DFT results

Compound	Symmetry	Theory	Entropy at 298.15 K [J/(mol K)]
KAuTe	P63/mmc	GGA-PBEsol	149.25